Computed values

trigonal Ta3V2Mo4 (space group P-3m1); MACE-MPA-0 (machine-learned potential); bulk modulus: 260 GPa
trigonal LaAl2Si2 (space group P-3m1); PBEsol; bulk modulus: 78 GPa
orthorhombic Y2RuGe (space group Amm2); r2SCAN; bulk modulus: 90 GPa
orthorhombic HgPt3O6 (space group Cmmm); r2SCAN; bulk modulus: 218 GPa